First-principles data

| formula | space group | functional | result |
|---|---|---|---|
| In3GaPSb3 | Amm2 | DFT (PBEsol) | conventional cell volume 490.9 Å³; number of formula units Z 2 |
| InYZn | C2/m | DFT (r2SCAN) | conventional cell volume 270.6 Å³; number of atoms in the cell 12 |
| O3RuSr | Pnma | DFT (r2SCAN) | conventional cell volume (Z = 4) 250.6 Å³ |
| CNTi8 | Fm-3m | HISS | conventional cell volume (40 atoms) 578.9 Å³ |
| Al4AsB2N5 | P3m1 | DFT (PBEsol) | conventional cell volume (Z = 1) 125.6 Å³ |
| Ca4N8Nb3Zr | R-3m | DFT (r2SCAN) | conventional cell volume (hexagonal axes) 593.3 Å³; number of atoms in the cell 48 |
| GaBNP | Pmn21 | PET-MAD-S 1.6 (machine-learned potential) | conventional cell volume (Z = 2) 93.29 Å³ |
| CaF6KY | P-6 | hybrid DFT (HSE06) | conventional cell volume 120.4 Å³; number of atoms in the cell 9; volume per atom 13.38 Å³ |
| SrPd2In | R-3m | BEEF-vdW | conventional cell volume (hexagonal axes) 298.4 Å³; number of atoms in the cell 12 |
| C2KPtRb | P3m1 | mBEEF | conventional cell volume 128.2 Å³; number of formula units Z 1 |
| K2O5SiZr | P6_3/mmc | DFT (r2SCAN) | conventional cell volume (36 atoms) 529.2 Å³ |
| TaNbP2 | Imm2 | DFT (PBE) | conventional cell volume 382.5 Å³; number of formula units Z 6 |
| Ba2Ga2H9F | R3 | DFT (r2SCAN) | conventional cell volume (hexagonal axes) 560.3 Å³; number of atoms in the cell 42 |
| Mn2O5Sr2 | Pbam | r²SCAN+U | conventional cell volume (18 atoms) 226.8 Å³ |
| MgSb2 | Cmce | DFT (r2SCAN) | conventional cell volume (Z = 12) 1032 Å³ |
| Al3CuIr3 | R3m | SevenNet-0 (machine-learned potential) | conventional cell volume (hexagonal axes, 21 atoms) 306.0 Å³; volume per atom 14.57 Å³ |
| cubic ITl | - | r²SCAN+rVV10 | conventional cell volume (Z = 1) 73.86 Å³ |
| AlBr12Pr7 | R-3 | r²SCAN+rVV10 | conventional cell volume (hexagonal axes, Z = 3) 2023 Å³ |
| AuCa2Pt3Sn4 | P-4m2 | DFT (r2SCAN) | conventional cell volume (Z = 1) 227.6 Å³; volume per atom 22.76 Å³ |
| Co4IrTa | F-43m | hybrid DFT (HSE06) | conventional cell volume (Z = 4) 305.7 Å³ |
| AmNa6O6 | R-3 | DFT (r2SCAN) | conventional cell volume (hexagonal axes) 536.6 Å³; number of atoms in the cell 39 |
| AlGa2In3Sb6 | C222 | PET-OMAD-S (machine-learned potential) | conventional cell volume 758.0 Å³; number of atoms in the cell 24 |
| AlGa3Ge2O8 | P1 | DFT (PBEsol) | conventional cell volume 201.0 Å³; number of formula units Z 1 |
| LaNi2Pt | R-3m | DFT (r2SCAN) | conventional cell volume (hexagonal axes, Z = 3) 223.0 Å³ |